Calculated properties

- Co2Pt2NiAl (space group P4mm): optB86b-vdW (remark: another spin order may be lower) net magnetic moment per formula unit 3.17 μB
- hexagonal AuO2Sc (space group P63/mmc): HSE06 net magnetic moment per formula unit 0.00 μB
- rhombohedral HfHgS2 (space group R-3m): r²SCAN+rVV10 net magnetic moment per formula unit 0.00 μB
- Na3Sc2RuO6 (space group C2/m): r²SCAN net magnetic moment per formula unit 1.00 μB
- cubic Be3Se4Zn (space group P-43m): r²SCAN net magnetic moment per formula unit 0.00 μB
- trigonal dilithium hexafluorozirconate: r²SCAN net magnetic moment per formula unit 0.00 μB
- Na2Li4S3 (space group P4/nmm): r²SCAN+rVV10 net magnetic moment per formula unit 0.00 μB
- monoclinic Au2O5Pt (space group C2/m): r²SCAN (remark: the magnetic order is undecided) net magnetic moment per formula unit 0.00 μB
- monoclinic InTe3V (space group Pc): r²SCAN+rVV10 (remark: the magnetic order is undecided) net magnetic moment per formula unit 0.00 μB
- orthorhombic Ga4Sc3Ti (space group Pmma): r²SCAN net magnetic moment per formula unit 1.3 μB
- tetragonal Ba4Cs2Hf3O16Ta2 (space group I4/mmm): r²SCAN net magnetic moment per formula unit 0.00 μB
- K2CaSiO4 (space group I-4): r²SCAN net magnetic moment per formula unit 0.00 μB
- monoclinic AlCa2FeO6 (space group P21/c): r²SCAN+U net magnetic moment per formula unit 0.00 μB
- rhombohedral BiSb2Se4 (space group R-3m): r²SCAN+rVV10 net magnetic moment per formula unit 0.00 μB
- Ba2LaAg5S6 (space group C2/m): r²SCAN+rVV10 net magnetic moment per formula unit 0.00 μB
- orthorhombic BaHg2O3 (space group Immm): r²SCAN net magnetic moment per formula unit 0.00 μB
- Na5MnOF5 (space group R3m): r²SCAN+U net magnetic moment per formula unit 0.00 μB
- ThSi2-type yttrium disilicide (space group I41/amd): r²SCAN+rVV10 net magnetic moment per formula unit 0.00 μB
- hexagonal Al3C3Y (space group P63/mmc): r²SCAN+rVV10 net magnetic moment per formula unit 0.00 μB
- tetragonal Co2FeZn (space group P4/mmm): LDA (remark: other calculations of this phase find no net moment) net magnetic moment per formula unit 5.24 μB
- tetragonal Cu2GeSe4 (space group I-42m): r²SCAN+rVV10 net magnetic moment per formula unit 0.00 μB
- TlBO2 (space group R-3c): r²SCAN net magnetic moment per formula unit 0.00 μB
- tetragonal La2PuTh2 (space group I4/mmm): r²SCAN+rVV10 net magnetic moment per formula unit 0.00 μB
- orthorhombic AgBa2Si3 (space group Fddd): r²SCAN net magnetic moment per formula unit 0.00 μB
- monoclinic Mg7Tl5 (space group C2/m): r²SCAN+rVV10 net magnetic moment per formula unit 0.00 μB
- orthorhombic Cu5Si2 (space group Ibam): r²SCAN net magnetic moment per formula unit 0.00 μB
- tetragonal Be4CdTe5 (space group I-4): r²SCAN net magnetic moment per formula unit 0.00 μB
- K2Cu3ZrF12 (space group C2): r²SCAN+U net magnetic moment per formula unit 0.00 μB
- Ge4AsTe4 (space group Cm): rev-vdW-DF2 net magnetic moment per formula unit 0.00 μB
- orthorhombic BaCr2O5 (space group Pmmn): HSEsol net magnetic moment per formula unit 0.00 μB
- monoclinic LaNb2O24Sr7Ta4V2 (space group C2): r²SCAN net magnetic moment per formula unit 0.00 μB
- hexagonal gadolinium(III) oxide (space group P-3m1): HSE06+D3(BJ) (remark: other calculations of this phase find no net moment) net magnetic moment per formula unit 14.0 μB